Calculations on TiNbMoSi (P4mm) with PBEsol+DMFT yield an electronic specific-heat coefficient γ of 9.856 mJ/(mol K²).
With r2SCAN, we obtain for Y$_2$Pd$_2$Ge (C2/c) an E above hull of 64 meV per atom, an E$_{coh}$ of 5.00 eV per atom, a Fermi-level density of states of 0.33 per eV per atom, a γ$_{bare}$ of 3.85 mJ/(mol K²) and a D$_{calc}$ of 7.59 g/cm3.